Simulation summary

Ga5Lu3Ni (space group P-62m, no. 189) | r²SCAN | ρ_a(300 K): 29 micro-ohm cm | c-axis resistivity at room temperature: 25 micro-ohm cm
As2CoLaNi (space group P4/nmm, no. 129) | r²SCAN | ρ_a(300 K): 29 micro-ohm cm | c-axis resistivity at room temperature: 91 micro-ohm cm